First-principles data

According to r2SCAN+U, monoclinic Mn3OF5 (space group No. 8) has an energy above hull of 45 meV/atom and a density of 4.10 g/cm³. At the HSE06 level, orthorhombic ordered Mg0.25Cd0.75S0.75Te0.25 (space group No. 31) shows a formation energy of -0.90 eV/atom. According to r2SCAN+U shifted to the HSE06 gap, monoclinic BaCuFeF7 (space group No. 9) has a refractive index at long wavelengths of 1.56, an electronic permittivity of 2.43, a refractive index at 589 nm of 1.57, a birefringence at long wavelengths of 0.025, a birefringence at 589 nm of 0.027 and a Abbe number of 54. At the HSE06 level, selenium replacing silicon at the interface between TiN(001) and Si(001) (areal density 1.35 × 10¹⁴ cm⁻²) (remark: a lone dopant may differ; an idealized interface; the same calculation in r2SCAN failed its lab check) shows an energy relative to the main interface site (in place of Si, in the interior of Si) of 3.16 eV, an energy relative to the main interface site (in place of Si, in the third atomic layer of Si) of 1.74 eV and an energy relative to the main interface site (in place of Si, in the first atomic layer of Si) of 0.00 eV. At the r2SCAN level, trigonal In2GaAs3 (space group No. 156) shows a volume of 26.6 Å³/atom. At the LDA level, the (100) face of orthorhombic PbCdSnTe3 (space group No. 44) (thickness t = 8.8 Å) shows a calculated smallest direct gap of 0.727 eV. According to r2SCAN + SOC, p-type conduction in monoclinic K2Sn2S5 (space group No. 15) has a highest power factor over relaxation time (300 K) of 9.2 ×10¹⁰ W/(m K² s) and a highest power factor over relaxation time (900 K) of 21 ×10¹⁰ W/(m K² s). According to r2SCAN, tetragonal CoPd3 (space group No. 139) has a reflectance (450 nm) of 65 %, a reflectance (550 nm) of 68 %, a reflectance (633 nm) of 69 % and a reflectance (650 nm) of 69 %. According to r2SCAN, Pt7Ni2 (space group P-31m) (at 2.5 GPa) has a lowest optical phonon at the zone centre (negative if imaginary) of 64.48 cm⁻¹. According to r2SCAN+rVV10, monoclinic Fr2SnS4 (space group No. 12) has a mean Bader basin volume (Fr) of 43.4 Å³, a mean Bader basin volume (Sn) of 19.1 Å³ and a mean Bader basin volume (S) of 34.1 Å³. At the r2SCAN level, monoclinic KPH2S2 (space group No. 15) shows a highest phonon frequency of 2385 cm-1, a highest longitudinal phonon frequency at gamma of 2385 cm-1, a mean phonon frequency of 584 cm-1, a Debye temperature of the mean phonon frequency of 1121 K, a widest phonon gap of 1274 cm-1 and a zero point energy of 108.7 meV/atom. According to r2SCAN, cubic ScMg3Pd2 (space group No. 227) has an interband ε2 (3 eV) of 11 and an interband ε2 (5 eV) of 5.5. According to HSE06, monoclinic Na3CrV2S6 (space group No. 12) has a calculated band gap of 1.74 eV. According to r2SCAN, trigonal Sc3ZrSn2N2 (space group No. 156) has a unscreened plasma energy of free electrons of 4.01 eV, a least unscreened plasma energy over polarisations of 2.00 eV, a lowest plasmon of 13.86 eV, a sunlight absorbed by an opaque piece of 45 %, a daylight through a 10 nm film of 27 % and a width of hyperbolic range of 0.00 eV. At the r2SCAN level, orthorhombic KPH4 (space group No. 63) shows an energy above hull of 30 meV/atom, a cohesive energy of 2.47 eV/atom and a density of 1.20 g/cm³. According to r2SCAN, a-Mo77Cu23 (remark: a learned potential made the glass; some cells are partly ordered) has a density of 9.73 g/cm³. At the r2SCAN level, orthorhombic ScNi2In (space group No. 51) shows an electrons per atom (filled shells, In 5p) of 2.5 and a band centre from the Fermi level (filled shells, In 5p) of -3.00 eV. At the r2SCAN+rVV10 level, triclinic C20H30Cl2MnN8O4 (space group No. 2) shows a nearest neighbours (N–H) of 1.04 Å, a nearest neighbours (C–H) of 1.07 Å, a nearest neighbours (O–N) of 1.27 Å, a nearest neighbours (C–N) of 1.32 Å, a nearest neighbours (C–C) of 1.38 Å and a nearest neighbours (H–Cl) of 2.06 Å. At the r2SCAN level, ScZr7 (space group Immm) shows an elastic constant (C44) of 43.4 GPa, an elastic constant (C55) of 35.5 GPa and an elastic constant (C66) of 43.3 GPa. According to r2SCAN+rVV10, orthorhombic AgCuGe2Te4 (space group No. 42) has a reflectance (450 nm) of 36 %, a reflectance (550 nm) of 34 %, a reflectance (633 nm) of 35 % and a reflectance (650 nm) of 34 %. At the r2SCAN level, hexagonal ThGaAl (space group No. 187) shows a volume of 22.7 Å³/atom. According to PBEsol, the (102) surface of PrCr2Si2C (space group P4/mmm) has a work function of 4.01 eV. According to r2SCAN+rVV10, tetragonal TiAl(001)/tetragonal Cu2ZnSiTe4(001) (remark: this method failed a lab check: work of separation) has a work of separation of 3.19 J/m². At the r2SCAN+D3(BJ) level, trigonal Sn3S2Se4 (space group No. 164) shows a lowest optical phonon at the zone centre (negative if imaginary) of 18.91 cm⁻¹. According to r2SCAN+rVV10, monoclinic Bi(HSeO3)(SeO3) (space group No. 9) has a highest phonon frequency of 3185 cm-1, a highest longitudinal phonon frequency at gamma of 3185 cm-1, a mean phonon frequency of 473 cm-1, a Debye temperature of the mean phonon frequency of 907 K, a widest phonon gap of 1863 cm-1 and a zero point energy of 88.0 meV/atom. According to r2SCAN+rVV10, Rb4SrU3S12 (space group Im-3m) has a mean Bader basin volume (Rb) of 28.6 Å³, a mean Bader basin volume (Sr) of 17.3 Å³, a mean Bader basin volume (U) of 17.5 Å³ and a mean Bader basin volume (S) of 32.4 Å³. According to r2SCAN, cubic Ti2TaMo (space group No. 216) has a log moment slope with log volume of 1.21. At the r2SCAN+rVV10 level, Ni2CoTe3 (space group P21/m) shows a states at the Fermi level of 0.50 per eV per atom. At the r2SCAN + SOC level, electron carriers in tetragonal La2BiN (space group No. 129) (remark: The undoped crystal's own electrons and holes change the coefficient by 10 μV/K or more up to 10²⁰ per cm³ at 300 K, up to 10²⁰ at 600 K and up to 10²⁰ at 900 K, and the second set's often at heavier doping and lower temperature too. Those values, of which some even have their sign reversed, hang on the overlap, and on giving electrons and holes the same relaxation time. r2SCAN can close a real gap) shows a Seebeck coefficient at 600 K (doping 1e+18 per cm³) of -7 μV/K, a Seebeck coefficient at 600 K (doping 1e+19 per cm³) of -9 μV/K, a Seebeck coefficient at 600 K (doping 1e+20 per cm³) of -27 μV/K and a Seebeck coefficient at 600 K (doping 1e+21 per cm³) of -46 μV/K. At the r2SCAN level, Hg2PaF6 (space group P-31m) shows a field gradient Vzz (F) of 3.32 ×10²¹ V/m² and a field gradient's asymmetry (F) of 0.30. According to r2SCAN+rVV10, Ba6ZrS8 (space group Fm-3m) (at 300 K) has a frequency below which heat is carried (50%) of 29 cm-1 and a frequency below which heat is carried (90%) of 84 cm-1. According to r2SCAN, hexagonal CaSc5Al3 (space group No. 193) has a quadrupole coupling size (Al) of 3.42 MHz and a highest NQR line (Al) of 0.942 MHz.